compound  space group  system  theory  remark  result
NiRuCu2  I4/mmm  -  DFT-PBEsol  -  Drude plasma energy (in the basal plane) 3.650 eV; Drude plasma energy (along c) 3.041 eV; resistivity times mean free path, ρλ (mean over directions) 11.65 10⁻¹⁶ Ω m²; resistivity times mean free path, ρλ (in the basal plane) 10.48 10⁻¹⁶ Ω m²; resistivity times mean free path, ρλ (along c) 15.01 10⁻¹⁶ Ω m²; Poisson's ratio (Hill average) 0.359
Zr2HfC3  P-3m1  -  DFT-r2SCAN  doubtful  Drude plasma energy (in the basal plane) 3.388 eV
rhombohedral Sb  R-3m  under biaxial strain of +1% in the (0001) plane  DFT-PBEsol  -  Drude plasma energy (in the basal plane) 3.029 eV; Drude plasma energy (along c) 2.015 eV; energy relative to the unstrained cell 1.885 meV/atom; mean in-plane stress, positive in tension 0.987 GPa
WC-type TaAs  -  -  rev-vdW-DF2  doubtful  Drude plasma energy (in the basal plane) 1.542 eV